First-principles data

* CsTlSnS3 (space group P-1): r²SCAN+rVV10 electric field gradient V$_{zz}$ at Cs 4.81 ×10²¹ V/m², η of the EFG at Cs 0.27, absolute value of eQV_zz/h at the cesium nucleus 0.399 MHz, Cs NQR frequency ν$_{NQR}$ (highest line) 0.085 MHz, electric field gradient V$_{zz}$ at Tl -8.80 ×10²¹ V/m², η of the EFG at Tl 0.23
* Na$_2$TiO$_2$S (space group C2/c): r2SCAN electric field gradient V$_{zz}$ at Ti 6.12 ×10²¹ V/m², η of the EFG at Ti 0.29, absolute value of eQV_zz/h at the titanium nucleus 36.6 MHz, Ti NQR frequency ν$_{NQR}$ (highest line) 7.77 MHz, electric field gradient V$_{zz}$ at O 0.84 ×10²¹ V/m², η of the EFG at O 0.88
* Sc$_3$NbNi$_8$ (space group R3m): r2SCAN electric field gradient V$_{zz}$ at Nb 0.38 ×10²¹ V/m², η of the EFG at Nb 0.00, absolute value of eQV_zz/h at the niobium nucleus 2.93 MHz, Nb NQR frequency ν$_{NQR}$ (highest line) 0.489 MHz
* Ca12Zn6Al (space group Im-3): r2SCAN electric field gradient V$_{zz}$ at Ca 1.42 ×10²¹ V/m², η of the EFG at Ca 0.04, absolute value of eQV_zz/h at the calcium nucleus 1.40 MHz, Ca NQR frequency ν$_{NQR}$ (highest line) 0.300 MHz, electric field gradient V$_{zz}$ at Zn 3.98 ×10²¹ V/m², η of the EFG at Zn 0.86
* La$_5$AgSi$_3$ (space group P$\bar{6}$2m): r2SCAN electric field gradient V$_{zz}$ at Ag -2.19 ×10²¹ V/m², η of the EFG at Ag 0.00
* LaY2RhAl3Si2 (space group Amm2): r2SCAN electric field gradient V$_{zz}$ at La -3.24 ×10²¹ V/m², η of the EFG at La 0.61, absolute value of eQV_zz/h at the lanthanum nucleus 16.1 MHz, La NQR frequency ν$_{NQR}$ (highest line) 3.32 MHz, electric field gradient V$_{zz}$ at Y 2.38 ×10²¹ V/m², η of the EFG at Y 0.17
* Ti6RhAu (space group Pm-3): r2SCAN electric field gradient V$_{zz}$ at Ti 4.64 ×10²¹ V/m², η of the EFG at Ti 0.36, absolute value of eQV_zz/h at the titanium nucleus 27.7 MHz, Ti NQR frequency ν$_{NQR}$ (highest line) 5.86 MHz, electric field gradient V$_{zz}$ at Rh 0.51 ×10²¹ V/m², η of the EFG at Rh 0.53
* BaMo(AsO4)2 (space group P-3): r²SCAN+U electric field gradient V$_{zz}$ at Ba 9.42 ×10²¹ V/m², η of the EFG at Ba 0.00, absolute value of eQV_zz/h at the barium nucleus 53.7 MHz, Ba NQR frequency ν$_{NQR}$ (highest line) 26.9 MHz, electric field gradient V$_{zz}$ at Mo 13.6 ×10²¹ V/m², η of the EFG at Mo 0.02
* V$_6$Cr$_5$Co (space group Immm): r2SCAN electric field gradient V$_{zz}$ at Co 0.75 ×10²¹ V/m², η of the EFG at Co 0.14, absolute value of eQV_zz/h at the cobalt nucleus 7.58 MHz, Co NQR frequency ν$_{NQR}$ (highest line) 1.62 MHz
* MnIr$_4$CuGa$_2$ (space group P4/mmm): r2SCAN electric field gradient V$_{zz}$ at Mn 0.12 ×10²¹ V/m², absolute value of eQV_zz/h at the manganese nucleus 0.920 MHz, Mn NQR frequency ν$_{NQR}$ (highest line) 0.270 MHz, electric field gradient V$_{zz}$ at Cu 0.18 ×10²¹ V/m², η of the EFG at Cu 0.49
* Ca5NbN4F2 (space group Amm2): r2SCAN electric field gradient V$_{zz}$ at Nb 0.72 ×10²¹ V/m², η of the EFG at Nb 0.23, absolute value of eQV_zz/h at the niobium nucleus 5.60 MHz, Nb NQR frequency ν$_{NQR}$ (highest line) 0.929 MHz, electric field gradient V$_{zz}$ at F 1.56 ×10²¹ V/m², η of the EFG at F 0.95
* TlNbOCl$_4$ (space group Pbca): r²SCAN+rVV10 electric field gradient V$_{zz}$ at O -1.89 ×10²¹ V/m², η of the EFG at O 0.34, absolute value of eQV_zz/h at the oxygen nucleus 1.17 MHz, O NQR frequency ν$_{NQR}$ (highest line) 0.344 MHz
* TiNbNi (space group Fddd): r2SCAN electric field gradient V$_{zz}$ at Ti -2.01 ×10²¹ V/m², η of the EFG at Ti 0.86, absolute value of eQV_zz/h at the titanium nucleus 12.0 MHz, Ti NQR frequency ν$_{NQR}$ (highest line) 2.37 MHz, electric field gradient V$_{zz}$ at Nb -11.6 ×10²¹ V/m², η of the EFG at Nb 0.67
* Sc2Pd2Ga3 (space group C2/m): r2SCAN electric field gradient V$_{zz}$ at Sc -1.20 ×10²¹ V/m², η of the EFG at Sc 0.40, absolute value of eQV_zz/h at the scandium nucleus 6.39 MHz, Sc NQR frequency ν$_{NQR}$ (highest line) 1.35 MHz, electric field gradient V$_{zz}$ at Pd 3.21 ×10²¹ V/m², η of the EFG at Pd 0.54
* Co2B (space group Pnma): r2SCAN electric field gradient V$_{zz}$ at B 0.36 ×10²¹ V/m², η of the EFG at B 0.89, absolute value of eQV_zz/h at the boron nucleus 0.350 MHz, B NQR frequency ν$_{NQR}$ (highest line) 0.197 MHz
* SrAg2MnV2O8 (space group C2/c): r²SCAN+U electric field gradient V$_{zz}$ at Mn 2.78 ×10²¹ V/m², η of the EFG at Mn 0.64, absolute value of eQV_zz/h at the manganese nucleus 22.2 MHz, Mn NQR frequency ν$_{NQR}$ (highest line) 6.22 MHz, electric field gradient V$_{zz}$ at V 1.60 ×10²¹ V/m², η of the EFG at V 0.57
* CaRuGe2 (space group P21/m): r2SCAN electric field gradient V$_{zz}$ at Ca 0.27 ×10²¹ V/m², η of the EFG at Ca 0.71, absolute value of eQV_zz/h at the calcium nucleus 0.270 MHz, Ca NQR frequency ν$_{NQR}$ (highest line) 0.055 MHz, electric field gradient V$_{zz}$ at Ru -3.26 ×10²¹ V/m², η of the EFG at Ru 0.73
* MnFeGa (space group Pnma): r2SCAN electric field gradient V$_{zz}$ at Mn -1.18 ×10²¹ V/m², η of the EFG at Mn 0.77, absolute value of eQV_zz/h at the manganese nucleus 9.39 MHz, Mn NQR frequency ν$_{NQR}$ (highest line) 2.58 MHz, electric field gradient V$_{zz}$ at Fe 5.31 ×10²¹ V/m², η of the EFG at Fe 0.22
* RbLiPaS$_3$ (space group Cmcm): r²SCAN+rVV10 electric field gradient V$_{zz}$ at Rb 2.02 ×10²¹ V/m², η of the EFG at Rb 0.08, absolute value of eQV_zz/h at the rubidium nucleus 6.53 MHz, Rb NQR frequency ν$_{NQR}$ (highest line) 3.27 MHz, electric field gradient V$_{zz}$ at Li -0.053 ×10²¹ V/m², η of the EFG at Li 0.94
* Sc$_4$HfPd$_5$ (space group P4/mmm): r2SCAN electric field gradient V$_{zz}$ at Hf 3.71 ×10²¹ V/m², η of the EFG at Hf 0.00, absolute value of eQV_zz/h at the hafnium nucleus 302 MHz, Hf NQR frequency ν$_{NQR}$ (highest line) 64.7 MHz
* Ni2In-type MnNiGa: r2SCAN electric field gradient V$_{zz}$ at Mn -2.24 ×10²¹ V/m², η of the EFG at Mn 0.00, absolute value of eQV_zz/h at the manganese nucleus 17.9 MHz, Mn NQR frequency ν$_{NQR}$ (highest line) 5.37 MHz, electric field gradient V$_{zz}$ at Ni 3.01 ×10²¹ V/m², η of the EFG at Ni 0.00
* K$_2$PuZrTe$_4$ (space group P2/m): r²SCAN+rVV10 electric field gradient V$_{zz}$ at Zr -2.67 ×10²¹ V/m², η of the EFG at Zr 0.15, absolute value of eQV_zz/h at the zirconium nucleus 11.3 MHz, Zr NQR frequency ν$_{NQR}$ (highest line) 3.39 MHz
* Y$_3$MgAgAu$_2$In$_2$ (space group Amm2): r2SCAN electric field gradient V$_{zz}$ at Mg 0.39 ×10²¹ V/m², η of the EFG at Mg 0.94, absolute value of eQV_zz/h at the magnesium nucleus 1.89 MHz, Mg NQR frequency ν$_{NQR}$ (highest line) 0.505 MHz, electric field gradient V$_{zz}$ at Ag 4.60 ×10²¹ V/m²
* YCu2Sn2 (space group P4/nmm): r2SCAN electric field gradient V$_{zz}$ at Y 3.07 ×10²¹ V/m², η of the EFG at Y 0.00